Simulation summary

Q: What does r²SCAN give for Sr2Ca3Pd4 in P21/c?
A: The volume of the conventional unit cell is 466.0 Å³ and the number of formula units Z is 2.

Task: estimate the r²SCAN result for Zr2Si in P-62m.
Answer: cell volume 178.5 Å³, number of formula units Z 3 and volume per atom 19.83 Å³

Task: estimate the GGA-PBEsol result for LiMg3Zn6Al2 in R3m.
Answer: volume of the unit cell (hexagonal axes, Z = 3) 586.7 Å³

Q: What does PET-OMat-S (machine-learned potential) give for ordered LaSe0.75S0.25 in Pm-3m?
A: The unit cell volume is 221.6 Å³ and the number of atoms in the cell is 8.

Q: What does r²SCAN give for PtRu5Al6 in Cmmm?
A: The volume of the conventional unit cell (24 atoms) is 320.3 Å³.

Q: What does MACE-MPA-0 (machine-learned potential) give for MoCu3Te4 in P-43m?
A: The cell volume is 210.2 Å³ and the number of formula units Z is 1.

Q: What does r²SCAN give for Pb2MgCdSn2Se6 in C2?
A: The volume of the unit cell (24 atoms) is 633.5 Å³.

Task: estimate the SOGGA11 result for Ta2Co in I4/mcm.
Answer: cell volume V (Z = 4) 191.7 Å³